When lead(II) sulfide (PbS) (space group P6_3mc) is calculated with AM05, the unit-cell volume (4 atoms) is 127.2 Å³.

We ran PBE+U on CdMnNb2O7 (space group Ima2) and found that its unit-cell volume is 584.8 Å³, its number of atoms in the cell is 44 and its volume per atom is 13.29 Å³.

We ran DFT-LDA on GaAl5N6 (space group P31m) and found that its unit cell volume (Z = 1) is 124.7 Å³ and its volume per atom is 10.39 Å³.

When MoSSe (space group Pm) is calculated with rev-vdW-DF2, the unit cell volume is 230.3 Å³ and the number of atoms in the cell is 12.

We ran EAM (force field) on FePd2Ni5 (space group C2/m) and found that its unit cell volume (Z = 2) is 197.2 Å³.

When MgCdSeTe (space group R3m) is calculated with HSE06 hybrid DFT, the cell volume V (hexagonal axes) is 369.8 Å³, the number of atoms in the cell is 12 and the volume per atom is 30.81 Å³.

When BaGa2O4 (space group P21/c) is calculated with r2SCAN meta-GGA, the unit cell volume (Z = 8) is 878.6 Å³.

When WNbSi4 (space group P4/mmm) is calculated with DFT (PBE), the unit-cell volume is 85.48 Å³, the number of formula units Z is 1 and the volume per atom is 14.25 Å³.

We ran DFT-LDA on CaGaAlSe4 (space group Cmcm) and found that its cell volume V is 702.9 Å³, its number of formula units Z is 4 and its volume per atom is 25.10 Å³.

We ran r²SCAN+rVV10 on In8Te (space group P-3m1) and found that its volume of the unit cell is 250.3 Å³ and its number of formula units Z is 1.

When Cs3NaMoWO8 (space group P3m1) is calculated with PET-MAD-S 1.6 (machine-learned potential), the unit-cell volume is 287.6 Å³, the number of atoms in the cell is 14 and the volume per atom is 20.54 Å³.

When MnPd6Ag3 (space group P2_1/m) is calculated with r2SCAN meta-GGA, the unit cell volume is 312.4 Å³ and the number of formula units Z is 2.

We ran rev-vdW-DF2 on Ga2B2N3P (space group P3m1) and found that its volume of the conventional unit cell is 97.81 Å³ and its number of atoms in the cell is 8.

When tetragonal dimanganese antimonide is calculated with rVV10, the volume of the conventional unit cell (6 atoms) is 100.7 Å³.

When Sb2SeTe2 (space group R3m) is calculated with PBE+D3(BJ), the cell volume V (hexagonal axes) is 443.1 Å³ and the number of formula units Z is 3.

When scandium niobate (ScNbO4) (space group Pmn2_1) is calculated with PET-OMAD-S+D3(BJ) (machine-learned potential), the unit-cell volume is 133.0 Å³ and the number of atoms in the cell is 12.

When Li2Sn(BO3)2 (space group P-3) is calculated with r²SCAN+rVV10, the unit cell volume is 113.0 Å³ and the number of formula units Z is 1.

When PtCd2In (space group P4/mmm) is calculated with DFT (PBEsol), the conventional cell volume is 74.28 Å³ and the number of atoms in the cell is 4.

When Ti2MoSi2 (space group P4/mbm) is calculated with r2SCAN meta-GGA, the volume of the conventional unit cell is 147.4 Å³ and the number of atoms in the cell is 10.

When KLiTa2O6 (space group R3) is calculated with r²SCAN+D3(BJ)-ATM, the volume of the conventional unit cell (hexagonal axes) is 366.7 Å³, the number of formula units Z is 3 and the volume per atom is 12.22 Å³.

When Rb2(N3)Br (space group P4/mbm) is calculated with r²SCAN+rVV10, the unit-cell volume is 278.0 Å³, the number of atoms in the cell is 12 and the volume per atom is 23.17 Å³.

When CdO (space group Fm-3m) is calculated with r2SCAN meta-GGA, the conventional cell volume (8 atoms) is 105.5 Å³.

We ran r2SCAN meta-GGA on BeO2 (space group Pa-3) and found that its unit cell volume is 78.53 Å³ and its number of atoms in the cell is 12.

We ran DFT (PBE) on nickel germanide (NiGe) (space group Pm-3m) and found that its unit cell volume (2 atoms) is 26.30 Å³.

We ran HSE06 hybrid DFT on defect chalcopyrite Hg2SnSe4 (space group I-4) and found that its unit cell volume is 409.2 Å³ and its number of atoms in the cell is 14.

We ran r2SCAN meta-GGA on Cu4Zn3Ga2 (space group P4/mmm) and found that its unit cell volume is 120.7 Å³ and its number of atoms in the cell is 9.

We ran r2SCAN meta-GGA on SrPd3Bi2 (space group C2/m) and found that its cell volume is 547.4 Å³ and its number of atoms in the cell is 24.

When Zr10Co10Ga10H9 (space group P-4) is calculated with r2SCAN meta-GGA, the unit cell volume is 491.4 Å³, the number of formula units Z is 1 and the volume per atom is 12.60 Å³.

When Tl3InS4 (space group I422) is calculated with DFT (PBEsol), the conventional cell volume (16 atoms) is 399.2 Å³ and the volume per atom is 24.95 Å³.

We ran r2SCAN meta-GGA on Ca4Pd2Pt (space group R-3m) and found that its unit cell volume (hexagonal axes, 21 atoms) is 514.3 Å³.

We ran r2SCAN meta-GGA on BaZr2Ir4Al2 (space group P4/nmm) and found that its unit cell volume is 350.6 Å³ and its number of atoms in the cell is 18.

When LiZnGe (space group P-6m2) is calculated with r2SCAN meta-GGA, the volume of the conventional unit cell is 144.8 Å³, the number of atoms in the cell is 9 and the volume per atom is 16.09 Å³.